| Compound | Space group | Functional | Result |
|---|---|---|---|
| Ta5W4Cu | P4/mmm | GGA-PBEsol | V/N 16.2 Å^3/atom |
| Y2NiPt4Ga3 | P-4m2 | r²SCAN | Pt–Ga nearest-neighbor distance 2.44 angstrom; Ni–Pt nearest-neighbor distance 2.53 angstrom; Y–Pt nearest-neighbor distance 3.07 angstrom |
| Pd3Au3Zn2 | P-62m | r²SCAN | Pd 4d PDOS per atom integrated over occupied states 9.5; occupied Pd 4d band centre relative to EF -2.74 eV; Au 5d PDOS per atom integrated over occupied states 9.8; occupied Au 5d band centre relative to EF -4.22 eV; Zn 3d PDOS per atom integrated over occupied states 10; occupied Zn 3d band centre relative to EF -7.40 eV |
| Li2NpO4 | Imma | r²SCAN | V/N 11.9 Å^3/atom |